1. FeVSiO5 in C2/c: r²SCAN+U maximum local magnetic moment 3.99 Bohr magnetons, Js 0.39 T, energy change from FM to the most stable non-FM ordering -134 meV per magnetic atom
2. CuZnNiTeO6 in Ibca: DFT-r2SCAN maximum local magnetic moment 1.64 Bohr magnetons, Js 0.00 T, energy change from FM to the most stable non-FM ordering -7 meV per magnetic atom
3. Ba2CrS4 in Pnma: DFT-HSE06 maximum local magnetic moment 1.89 Bohr magnetons, Js 0.00 T, energy change from FM to the most stable non-FM ordering -1 meV per magnetic atom
4. Mg3Ti3O8 in C2/m: r²SCAN+U maximum local magnetic moment 0.62 Bohr magnetons, Js 0.00 T, energy change from FM to the most stable non-FM ordering -9 meV per magnetic atom
5. Sc4MgSi2 in P31m: DFT-r2SCAN (remark: the magnetic order is undecided) maximum local magnetic moment 0.89 Bohr magnetons, Js 0.10 T, absolute spin polarisation at the Fermi level 4 %
6. TiW in Fd-3m: DFT-r2SCAN maximum local magnetic moment 0.66 Bohr magnetons, Js 0.30 T, absolute spin polarisation at the Fermi level 23 %, energy change from FM to the most stable non-FM ordering 7 meV per magnetic atom
7. CoIrO4 in Cmmm: DFT-r2SCAN maximum local magnetic moment 0.20 Bohr magnetons, Js 0.00 T, absolute spin polarisation at the Fermi level 0.00 %, energy change from FM to the most stable non-FM ordering -4 meV per magnetic atom
8. CrFe2P3 in Pnma: DFT-r2SCAN maximum local magnetic moment 1.89 Bohr magnetons, Js 0.00 T, absolute spin polarisation at the Fermi level 0.00 %, energy change from FM to the most stable non-FM ordering -28 meV per magnetic atom
9. VMn in Pm-3m: DFT-r2SCAN maximum local magnetic moment 2.62 Bohr magnetons, Js 0.09 T, absolute spin polarisation at the Fermi level 6 %
10. MgCoTe3 in P21: r²SCAN+rVV10 (remark: the magnetic order is undecided) maximum local magnetic moment 1.33 Bohr magnetons, Js 0.10 T, absolute spin polarisation at the Fermi level 97 %, energy change from FM to the most stable non-FM ordering 0.0 meV per magnetic atom
11. Mn7W2N9 in C2: DFT-r2SCAN (remark: the magnetic order is undecided) maximum local magnetic moment 3.69 Bohr magnetons, Js 0.00 T, absolute spin polarisation at the Fermi level 0.00 %, energy change from FM to the most stable non-FM ordering -368 meV per magnetic atom
12. TiCuIn in P63/mmc: DFT-r2SCAN maximum local magnetic moment 0.74 Bohr magnetons, Js 0.00 T, absolute spin polarisation at the Fermi level 0.00 %, energy change from FM to the most stable non-FM ordering -15 meV per magnetic atom
13. ordered Hf0.5Ti0.5CrGe in P-62m: DFT-r2SCAN maximum local magnetic moment 2.41 Bohr magnetons, Js 0.46 T, absolute spin polarisation at the Fermi level 18 %, energy change from FM to the most stable non-FM ordering 92 meV per magnetic atom
14. VPt2Al3 in R-3m: DFT-r2SCAN (remark: the magnetic order is undecided) maximum local magnetic moment 2.16 Bohr magnetons, Js 0.10 T, absolute spin polarisation at the Fermi level 3 %
15. Ca24Mg7AuO32 in C2/m: PBE0 (remark: the magnetic order is undecided) maximum local magnetic moment 0.50 Bohr magnetons, Js 0.01 T
16. Ni3OsO6 in R3: r²SCAN+U maximum local magnetic moment 1.64 Bohr magnetons, Js 0.00 T, absolute spin polarisation at the Fermi level 100 %